Simulation summary

AM05 gives Al2PAs (P-4m2, no. 115) a unit-cell volume (4 atoms) of 86.45 Å³.